Simulation summary

1. InGa5Sb6 [R3]: LDA unit-cell volume (hexagonal axes, Z = 3) 1034 Å³
2. InCuTe2 [I-42d, No. 122]: vdW-DF3-opt2 conventional cell volume (Z = 4) 487.7 Å³, volume per atom 30.48 Å³
3. Ga3As2Sb [P31m]: r2SCAN volume of the conventional unit cell 296.3 Å³, number of formula units Z 2, volume per atom 24.69 Å³
4. CdZnSiGeO6 [R3, No. 146]: PBE cell volume V (hexagonal axes) 297.4 Å³, number of formula units Z 3